According to PBEsol+U, Sr2YWO6 [P21/c] has a static εr of 23.1. According to r2SCAN, chalcopyrite magnesium germanium phosphide (uniaxially strained by +2.4% along [001]) has a static εr of 10.7. According to r2SCAN, hexagonal gallium(III) sulfide [P6₁, No. 169] has a static εr of 9.3. Experimentally, Ga2S3 (γ, F-43m) has a static permittivity of 7.5 (298 K, infrared reflectivity). At the r2SCAN level, Cl1 Dy1 O4 W1 [C2/m, No. 12] shows a static εr of 8.5. At the r2SCAN level, KLiPtF6 [P312] shows a static εr of 4.4. According to PBEsol, I1 Li2 O6 Y1 [R3̄, No. 148] (external pressure of 8 GPa) has a static εr of 12.8. At the r2SCAN level, orthorhombic SrSnO3 [Pnma] shows a static εr of 15.9. Experiment gives it a static permittivity of 18 (perovskite, ceramic, 293 K, at 1 MHz). According to HSE06, Ga2 O7 Si2 [P1̄, No. 2] has a static εr of 8.0. At the r²SCAN+rVV10 and HSE06 level, MnC₆H₂O₄N₂·2H₂O [P1̄, No. 2] shows a static εr of 4.8. At the r2SCAN level, Ga3 Ru1 [P4₂/mnm, No. 136] shows a static εr of 34.2. At the r²SCAN and HSE06 level, Fe2 S3 Tl1 [P2₁/m, No. 11] shows a static εr of 19.8. At the r2SCAN level, H4 Mg1 Ni1 Yb1 [P2₁3, No. 198] shows a static εr of 41.9. According to r2SCAN, MgGa2O3Se [P1] has a static εr of 8.2. According to r²SCAN+U+rVV10 and HSE06, Tl₂Ni(H₂P₂O₇)₂·2H₂O [P1̄, No. 2] has a static εr of 8.0. At the r2SCAN level, LiYS2 [I41/amd] (+1.6% biaxial strain in the (001) plane) shows a static εr of 22.9. According to r2SCAN, Bi2 Cl1 O4 Tb1 [P4/mmm, No. 123] has a static εr of 24.8. At the r²SCAN+rVV10 level, cubic double perovskite barium zinc tungstate shows a static εr of 28.8. In the lab, Ba2ZnWO6 (Fm-3m) shows a static permittivity of 28.1 (ceramic, at 8 GHz, sintered at 1340 C). At the r²SCAN and r²SCAN+rVV10 level, AgScTe2 [R3m] shows a static εr of 17.7.